Calculated properties

- Ag2ZnCl4 (space group Fd-3m): HSE06 hybrid DFT calculated minimum direct energy gap 3.48 eV
- MgV₂Se₄ (space group C2/m, no. 12): HSE06 hybrid DFT calculated minimum direct energy gap 1.46 eV
- jeppeite (K₂Ti₆O₁₃), on the r2SCAN structure: B3LYP calculated minimum direct energy gap 4.82 eV [experiment: band gap 3.5 eV (powder)]
- SrAgPuS₃ (space group Cmcm, no. 63): HSE06 hybrid DFT calculated minimum direct energy gap 2.03 eV